Ti2CaBaO6 (P4/mmm)
functional: BLYP
unit cell volume: 128.2 Å³
number of atoms in the cell: 10

GaS (R-3m)
functional: DFT (LDA)
unit cell volume (hexagonal axes, 12 atoms): 250.4 Å³

wurtzite ZnTe (P63mc)
functional: Stillinger-Weber (force field)
unit cell volume (Z = 2): 113.5 Å³

GaTlS2 (I222)
functional: DFT-PBEsol
unit cell volume: 365.1 Å³
number of formula units Z: 4

HfGe (Cmcm)
functional: DFT (r2SCAN)
unit cell volume (8 atoms): 144.9 Å³

Ti3HfO8 (P-4m2)
functional: CHGNet 0.3.0 (machine-learned potential)
unit cell volume (12 atoms): 148.2 Å³

W2Ti (P-3m1)
functional: MACE-MPA-0 (machine-learned potential)
unit cell volume (Z = 1): 48.27 Å³
volume per atom: 16.09 Å³

HgCu4Zr4Ge (Cmmm)
functional: DFT-PBEsol
unit cell volume (Z = 2): 334.2 Å³
volume per atom: 16.71 Å³

Mo3WO8 (Cmmm)
functional: RPBE
unit cell volume: 273.9 Å³
number of formula units Z: 2
volume per atom: 11.41 Å³

Zn4Zr5Sc (P4/mmm)
functional: DFT (r2SCAN)
unit cell volume: 194.9 Å³
number of formula units Z: 1

Sr7Mn2O11 (I4/mmm)
functional: DFT (r2SCAN)
unit cell volume: 568.0 Å³
number of atoms in the cell: 40

PaRb2CsO4 (C2/m)
functional: DFT (r2SCAN)
unit cell volume: 340.3 Å³
number of formula units Z: 2

Cu2S (I4132)
functional: DFT (r2SCAN)
unit cell volume: 673.0 Å³
number of formula units Z: 16

CrB-type NiB
functional: DFT (LDA)
unit cell volume: 61.28 Å³
number of atoms in the cell: 8

In3CuRh (I4mm)
functional: PET-OMat-S (machine-learned potential)
unit cell volume (10 atoms): 192.0 Å³

LuGaCO (R-3m)
functional: DFT (r2SCAN)
unit cell volume (hexagonal axes, Z = 6): 312.4 Å³